Zr2PtS3Se3 (space group P3m1) / r2SCAN+D3(BJ) / unit cell volume (Z = 1) 204.1 Å³
La6Ag2Al (space group Immm) / r2SCAN / unit cell volume 1137 Å³ / number of formula units Z 4
Mo4W2Si3 (space group C2) / r2SCAN / unit cell volume 317.5 Å³ / number of formula units Z 2
pyrite LiO2 / PBEsol / unit cell volume (Z = 4) 109.0 Å³ / volume per atom 9.083 Å³
Y4Au3Zn (space group P4/mmm) / r2SCAN+SOC / unit cell volume (8 atoms) 182.4 Å³
WMoPt2Al4 (space group Pmmm) / PBEsol / unit cell volume 118.0 Å³ / number of atoms in the cell 8 / volume per atom 14.75 Å³
ReSnS2Se2 (space group P-3m1) / rVV10 / unit cell volume (6 atoms) 134.9 Å³ / volume per atom 22.48 Å³
CdSiAsP (space group I212121) / r2SCAN / unit cell volume 360.8 Å³ / number of atoms in the cell 16 / volume per atom 22.55 Å³
WAlB (space group Cmcm) / r2SCAN / unit cell volume 138.4 Å³ / number of atoms in the cell 12
Lu2MgSe4 (space group Pnma) / r2SCAN / unit cell volume (Z = 4) 703.6 Å³
Sn3S2Se (space group P-3m1) / PET-OMat-S (machine-learned potential) / unit cell volume (Z = 1) 155.4 Å³
Co2RhNi3Cd6 (space group Immm) / SevenNet-l3i5 (machine-learned potential) / unit cell volume 377.4 Å³ / number of formula units Z 2
Pb2HfTiO6 (space group P4mm) / MACE-MPA-0 (machine-learned potential) / unit cell volume 139.6 Å³ / number of atoms in the cell 10
Sr2PtAg3 (space group Cm) / r2SCAN / unit cell volume (Z = 2) 291.7 Å³
LaZrPd6 (space group P4/mmm) / r2SCAN / unit cell volume 138.1 Å³ / number of atoms in the cell 8
ilmenite-type TiSnO3 (space group R-3) / r2SCAN+U+rVV10 / unit cell volume (hexagonal axes) 457.2 Å³ / number of atoms in the cell 30 / volume per atom 15.24 Å³
Mg2AuIn (space group Fm-3m) / LDA / unit cell volume 298.8 Å³ / number of atoms in the cell 16
K2WSe4 (space group Pnma) / r2SCAN+rVV10 / unit cell volume (28 atoms) 862.1 Å³
InAl2P3 (space group P3m1) / SevenNet-l3i5 (machine-learned potential) / unit cell volume 135.1 Å³ / number of formula units Z 1
CrCoNiPt (space group Pmmm) / r2SCAN (remark: doubtful) / unit cell volume (4 atoms) 49.64 Å³
Be2SSe (space group I-42d) / LDA / unit cell volume (16 atoms) 242.0 Å³
Ni2PdIn4 (space group R-3m) / HSE06 / unit cell volume (hexagonal axes, 21 atoms) 404.7 Å³
BaSr2Ag3O6 (space group C2/m) / MACE-MPA-0 (machine-learned potential) / unit cell volume (Z = 2) 386.4 Å³
Fe6ZnHgC2 (space group Fm-3m) / MACE-MPA-0 (machine-learned potential) / unit cell volume 452.2 Å³ / number of atoms in the cell 40
Ga2SbAs (space group Cm) / HSE06 / unit cell volume 627.3 Å³ / number of formula units Z 6
Mg2ScWS3O3 (space group P1) / HISS / unit cell volume 156.2 Å³ / number of atoms in the cell 10
Rb2K5Br7 (space group Immm) / r2SCAN / unit cell volume (Z = 4) 2259 Å³
VNbO4 (space group Cmm2) / HSE06 / unit cell volume 132.9 Å³ / number of formula units Z 2 / volume per atom 11.07 Å³
Zn3SSe2 (space group P31m) / Stillinger-Weber (force field) / unit cell volume (Z = 2) 262.4 Å³
K2Nb2O5 (space group P4/mmm) / r2SCAN / unit cell volume (Z = 1) 127.4 Å³ / volume per atom 14.15 Å³
ScGa (space group Pnma) / r2SCAN-L / unit cell volume (8 atoms) 157.4 Å³
Ag2Sn2SiGeSe8 (space group C2) / PBEsol / unit cell volume 786.1 Å³ / number of atoms in the cell 28